{"formula": "CrReTa2(331)", "sg": "Fm-3m", "case": "NM calculation", "xc": "r2SCAN", "vacuum work function [eV]": 4.36}
{"formula": "Pb8Te(0001)", "sg": "R-3m", "xc": "r2SCAN", "vacuum work function [eV]": 4.73}
{"formula": "MgCu2", "sg": "P63/mmc", "case": "(10-10) surface, 8.5 Å film", "xc": "r2SCAN+D3(BJ)-ATM", "vacuum work function [eV]": 3.74}
{"formula": "Pt2Te", "sg": "P63/mmc", "case": "(0001) surface, 13.0 Å film", "xc": "r2SCAN", "vacuum work function [eV]": 4.94}
{"formula": "FeS6Ta3(0001)", "sg": "P6322", "case": "outermost layer a half layer of Fe, subsurface 3 S", "xc": "r2SCAN", "vacuum work function [eV]": 4.20}
{"formula": "Ga4Pt2ScY(100)", "sg": "Amm2", "case": "outermost layer a half layer of YPt, subsurface Ga", "xc": "r2SCAN", "vacuum work function [eV]": 3.25}
{"formula": "Nb2S3Te", "case": "sheet", "xc": "r2SCAN", "remark": "doubtful", "vacuum work function [eV]": 5.94}
{"formula": "DyAu3Al7", "sg": "R-3c", "case": "(10-11) surface, ending in Al over AuAl", "xc": "r2SCAN", "vacuum work function [eV]": 4.19}
{"formula": "Y3Rh2Si3", "sg": "Cmcm", "case": "(001) surface, ending in YSi over Y", "xc": "r2SCAN", "vacuum work function [eV]": 3.07}
{"formula": "AlCo2GaIr2Ti2(001)", "sg": "P-4m2", "case": "outermost layer a half layer of TiGa, subsurface CoIr", "xc": "r2SCAN", "vacuum work function [eV]": 3.64}
{"formula": "Heusler AlFe2Mn(110)", "sg": "Fm-3m", "case": "4.0 Å thick film", "xc": "r2SCAN+rVV10", "remark": "not the ground state; doubtful", "vacuum work function [eV]": 4.65}
{"formula": "Ni2Au3CuSn6", "sg": "P-31m", "case": "(11-20) surface, 7.2 Å film", "xc": "HSE12", "vacuum work function [eV]": 4.18}